{"compound": "Tl2LaPuS4", "space_group": "P2/m", "method": "r2SCAN+rVV10", "energy above the hull (EAH) [meV atom⁻¹]": 9, "E_coh [eV per atom]": 4.74, "mass per unit volume [g cm⁻³]": 6.84, "ΔH_f (incl. SOC) [eV per atom]": -1.576}
{"compound": "TlCrF₃", "space_group": "P4/mbm", "method": "r2SCAN+U", "energy above the hull (EAH) [meV atom⁻¹]": 32, "mass per unit volume [g cm⁻³]": 6.77, "ΔH_f (incl. SOC) [eV per atom]": -2.382}
{"compound": "C₁₈H₁₀N₂SSe", "space_group": "Pmn2₁", "method": "r2SCAN+rVV10", "energy above the hull (EAH) [meV atom⁻¹]": 242, "E_coh [eV per atom]": 5.45, "mass per unit volume [g cm⁻³]": 1.81}
{"compound": "K2MgPuCl6", "space_group": "P21/c", "method": "r2SCAN+U", "energy above the hull (EAH) [meV atom⁻¹]": 29, "mass per unit volume [g cm⁻³]": 3.34}